Simulation summary

Within r²SCAN + SOC, monoclinic Ga₂InN₃ (No. 9) (remark: The undoped crystal's own electrons and holes change the coefficient by 10 μV/K or more up to 10¹⁸ per cm³ at 900 K, and the second set's often at heavier doping and lower temperature too. Those values hang on the gap, and on giving electrons and holes the same relaxation time. r2SCAN usually makes a gap too narrow. HSE06 gives these bands a gap of 1.92 eV) is found to have a ratio of electrical conductivity to relaxation time at 900 K without doping of 0.0071 ×10¹⁸ per Ω m s.